Mg2SnGeP4 [I-4]
functional: BSE on r2SCAN
linear dichroism of the P K edge: 0.05 Mb
depth of the P K edge's first peak under the conduction band by the Bethe-Salpeter equation: 0.7 eV